DFT results

| Crystal | Symmetry | System | Functional | Thermoelectric power for 10²¹ holes/cm³ at 600 K assuming a constant relaxation time [μV K⁻¹] | m*$_{cond}$ (p = 10²¹ cm⁻³, T = 600 K) [m₀] | Hole complexity factor at 600 K and p = 10²¹ cm⁻³ | Peak thermoelectric power factor (PF) for holes at 600 K with a constant relaxation time of 10 fs [μW/(cm K²)] | Maximum p-type power factor along the best axis at 600 K (τ = 10 fs) [μW/(cm K²)] | p-type PF_best/PF_worst at 600 K and the optimal doping for the best axis |
|---|---|---|---|---|---|---|---|---|---|
| diarsenic trisulfide | P6$_3$cm, No. 185 | temperature: 600, bands: hse06, doping: 21 | Boltzmann transport at a constant relaxation time (r2SCAN's bands fitted to HSE06's, with spin-orbit coupling) | 66 | 1.26 | 0.8 | 13.8 | 20.0 | 1.9 |